With AM05, we obtain for SrMg2Bi2O8 (R-3) an electron band mass of 0.30 mₑ.
With r²SCAN, we obtain for CeRuIn (C2/m) a ⟨V_Bader⟩(Ce) of 21.8 Å3, a ⟨V_Bader⟩(Ru) of 22.1 Å3 and a ⟨V_Bader⟩(In) of 24.1 Å3.
Calculations on AlHf2ScC (P4/mmm, No. 123) with r²SCAN yield a CIELAB lightness L* of 76, a CIE 1976 a* coordinate of 0.00, a colour coordinate b* of -6 and a CIELAB chroma of 6.
With PET-OMat-S (machine-learned potential), we obtain for In4PtIrBa2 (Amm2, No. 38) (-1% [010] uniaxial strain) a V/N of 28 Å3/atom.
With r²SCAN, we obtain for Pt7Ni4 (P-1, No. 2) a largest site-resolved magnetic moment of 1.07 μB, a μ_0M_s of 0.48 T, an unsigned degree of spin polarisation at E_F of 53 % and a min(E_non-FM) − E_FM of 43 meV per magnetic atom.
Calculations on CoBaSi (P4/nmm, No. 129) with r2SCAN+rVV10 yield an incompressibility of 33 GPa.
With HSE, we obtain for an In3Ti2(100) slab (P4/m, No. 83) (10.1 Å thick layer) (remark: doubtful: it includes the strain energy of another functional's geometry) a γ_surf of 1.3 J/m^2.
Calculations on ZrS2 (Fm-3m) with GGA-PBEsol yield a V/N of 20 Å3/atom.
With r²SCAN, we obtain for Cu2LuO4 (C2/c, No. 15) an elastic constant C46 of -6.7 GPa.
With r²SCAN, we obtain for CdCa3O4 (Pm-3m, No. 221) a crystal density of 4.54 g/cm³, a decomposition energy (negative if stable) of 2 meV per atom and a cohesive energy (E_coh) of 5.07 eV atom⁻¹.
Calculations on ScSbTe3 (P3m1) with HSE06+D3 yield a net magnetic moment μ of 0.0 Bohr magnetons per atom.
Calculations on Sc4MgRu (P4/mmm) with r²SCAN yield an incompressibility of 67 GPa.
Calculations on Rh4Sc3Sb (R-3m, No. 166) with r²SCAN yield a 5p orbital population per Sb atom (occupied states) of 3.5 and an occupied Sb 5p band center relative to the Fermi level of -4.64 eV.
Calculations on PdAl2 (I4/mmm) with r²SCAN yield a dip position in the reflection spectrum of 560 nm and a R at the reflectance dip of 50 %.
With GGA-PBEsol, we obtain for Sc2MgHf (Pmm2) a net magnetic moment μ of 0.0 Bohr magnetons per atom.
With r²SCAN, we obtain for ordered Cd0.75Hg0.25S (P-43m, No. 215) a calculated direct band gap of 1.058 eV.
Calculations on Ge2SbTe4 (P-1, No. 2) with GGA-PBEsol yield a lattice constant a of 4.039 Å, a lattice constant b of 7.069 Å and a unit cell dimension c of 8.256 Å.
Calculations on OsCa3LiO6 (R-3c, No. 167) with r²SCAN yield a cohesive energy including spin-orbit coupling of 5.49 eV atom⁻¹.
With r²SCAN, we obtain for InCuTi (Cmcm, No. 63) a density of electronic states at ε_F of 0.47 per eV per atom.
With r2SCAN with HSE06 band edges, we obtain for Cd substituting for C in 4H-SiC (P63mc, No. 186) (Wyckoff position 2b at (1/3, 2/3, 0.44), growth conditions that minimize the defect formation energy) (remark: further charges may be stable) a defect formation energy at the valence band maximum (q = +4) of 4.33 eV, a defect formation energy at the valence band maximum (q = +3) of 4.88 eV, a defect formation energy at the valence band maximum (q = +2) of 5.98 eV, a defect formation energy at the valence band maximum (q = +1) of 7.54 eV, a defect formation energy at the valence band maximum (q = 0) of 9.51 eV and a defect formation energy at the valence band maximum (q = -1) of 12.27 eV.
Calculations on PuEuN2 (R-3m, No. 166) with r²SCAN yield a net magnetic moment μ of 2.8 Bohr magnetons per atom.
Calculations on BaCl2F8 (I-4, No. 82) with r²SCAN yield a conduction-band density-of-states effective mass of 8.2 mₑ, a conduction band effective density of states N_c at 300 K of 5.9e+20 per cm³, an energy separation to the next conduction band of 0.00 eV, a hole mass of 30 mₑ, a density-of-states mass m_d* for holes of 20 mₑ and a valence band effective density of states N_v at 300 K of 2.2e+21 per cm³.
With GGA-PBEsol, we obtain for Ir7Ti (Fm-3m, No. 225) (biaxial ε_∥ = +2%, (001) plane) a mean density of states in a window of roughly ±0.2 eV centred on E_F of 0.650 states/eV per atom, a strain-induced change in total energy of 20.90 meV per atom and a direction-averaged in-plane stress σ_ip (positive for tension) of 11.45 GPa.
Calculations on a Li2B4O7(001) slab (I41cd, No. 110) with r²SCAN yield a γ_surf of 1.2 J/m^2.
With HSE, we obtain for CsLiMgTe2 (C2/m) a mean distance between the Te site and its first-shell neighbors of 2.807 Å.
With r2SCAN+rVV10, we obtain for non-crystalline B20Al12.2Si11.3O28.3N28.3 (remark: a learned potential made the glass) an average Z*(Al) of 2.80 e, an average Z*(B) of 2.03 e, an average Z*(N) of -2.10 e, an average Z*(O) of -1.83 e and an average Z*(Si) of 3.22 e.
Calculations on Pd3Rh3Ta2 (Pmmm, No. 47) with r²SCAN yield an absorption cross section per unit volume of a small sphere in water from 400 to 700 nm of 6.7 μm²/μm³ and an absorption cross section per unit volume of a small sphere in water from 700 to 1350 nm of 2.6 μm²/μm³.
Calculations on a layered perovskite Ti2Ca3O7(100) slab (outermost layer O, subsurface Ca) with r²SCAN yield a γ_surf of 0.9 J/m^2.
With r²SCAN, we obtain for NbScSi2O8 (I-4m2, No. 119) a one-dimensional rms displacement of Sc atoms at 298 K of 0.058 Å, a one-dimensional rms displacement of Nb atoms at 298 K of 0.049 Å, a one-dimensional rms displacement of Si atoms at 298 K of 0.053 Å and a one-dimensional rms displacement of O atoms at 298 K of 0.073 Å.
With HSE, we obtain for a substitutional P atom paired with an interstitial H atom in diamond (C) (remark: P_C–H_i(+2) is lower with its parts further apart) a binding energy E_b (> 0 is attractive) for P_C• + H_i• ⇌ (P_C-H_i)•• of -1.16 eV.
Calculations on a Ga3Co5(110) slab (Cmmm, No. 65) (outermost layer CoGa, subsurface CoGa and 2 Co and, on the other side, outermost layer CoGa, subsurface 2 Co) with r²SCAN yield a mean surface energy γ of 1.91 J/m^2 and a mean tensile surface stress averaged over in-plane directions of 2.1 N/m.
Calculations on C12H11FeNO5S (P-1, No. 2) with r2SCAN+rVV10 yield a ⟨V_Bader⟩(N) of 11.5 Å3, a ⟨V_Bader⟩(H) of 5.9 Å3, a ⟨V_Bader⟩(Fe) of 8.3 Å3, a ⟨V_Bader⟩(C) of 9.3 Å3, a ⟨V_Bader⟩(O) of 16.8 Å3 and a ⟨V_Bader⟩(S) of 27.7 Å3.